DFT results

formula; symmetry; case; functional; remark; result
chalcopyrite BeSnP2; -; chromium atom occupying a tin lattice site (CrSn); r²SCAN with HSE06 band edges; further charges may be stable; spectral width of the emission at T = 300 K (h⁺ capture, initial q = -1) 0.25 eV
kyanite-type Al2GeO5; P-1; Ga on Ge's site, site 2i at 0.21 0.7 0.07; r²SCAN with HSE06 band edges; further charges may be stable; free-to-bound emission linewidth at 300 K (electron capture in charge state 0) 0.77 eV
epsilon-Bi2O3; -; nitrogen atom occupying an oxygen lattice site (NO), site 8e at 0.13 0.06 0.83; r²SCAN with HSE06 band edges; -; free-to-bound emission linewidth at 300 K (electron capture in charge state 0) 0.53 eV
Sr7Zr(BO3)6; R-3, no. 148; aluminum atom occupying a zirconium lattice site (AlZr); r²SCAN with HSE06 band edges; further charges may be stable; free-to-bound emission linewidth at 300 K (electron capture in charge state 0) 0.80 eV